{"compound": "BaSr2Sn6 intermetallic", "space_group": "P6/mmm, #191", "method": "DFT-r2SCAN", "distance between nearest tin atoms [Å]": 2.86, "Sr–Sn nearest-neighbor distance [Å]": 3.72, "Ba–Sn nearest-neighbor distance [Å]": 3.75}
{"compound": "C10H12N2NiO6S2", "space_group": "P-1", "method": "r²SCAN+rVV10", "H–O nearest-neighbor distance [Å]": 0.98, "H–C nearest-neighbor distance [Å]": 1.08, "N–C nearest-neighbor distance [Å]": 1.34, "distance between nearest carbon atoms [Å]": 1.38, "O–S nearest-neighbor distance [Å]": 1.52, "N–Ni nearest-neighbor distance [Å]": 2.05}
{"compound": "scandium aluminum silicide Sc6AlSi2", "space_group": "Immm, #71", "method": "DFT-r2SCAN", "distance between nearest silicon atoms [Å]": 2.36, "Sc–Si nearest-neighbor distance [Å]": 2.66, "Sc–Al nearest-neighbor distance [Å]": 2.92}
{"compound": "VOF", "space_group": "P2_1, #4", "method": "r²SCAN+U", "V–O nearest-neighbor distance [Å]": 1.87, "V–F nearest-neighbor distance [Å]": 2.06}
{"compound": "Ca2PdAl3 intermetallic", "space_group": "R-3m, #166", "method": "DFT-r2SCAN", "Pd–Al nearest-neighbor distance [Å]": 2.77, "Ca–Al nearest-neighbor distance [Å]": 3.24}
{"compound": "Ti8MoBi2 intermetallic", "space_group": "C2/m, #12", "method": "DFT-r2SCAN", "Ti–Mo nearest-neighbor distance [Å]": 2.42, "distance between nearest titanium atoms [Å]": 2.69, "Ti–Bi nearest-neighbor distance [Å]": 2.94}
{"compound": "cobalt hafnium germanide Co2HfGe", "space_group": "Fm-3m, #225", "method": "DFT-r2SCAN", "Co–Ge nearest-neighbor distance [Å]": 2.60, "Co–Hf nearest-neighbor distance [Å]": 2.60}
{"compound": "Tl2Fe(SO4)2·6H2O", "space_group": "P21/c", "method": "r²SCAN+U", "H–O nearest-neighbor distance [Å]": 0.98, "S–O nearest-neighbor distance [Å]": 1.48, "Fe–O nearest-neighbor distance [Å]": 2.07, "Tl–O nearest-neighbor distance [Å]": 2.80}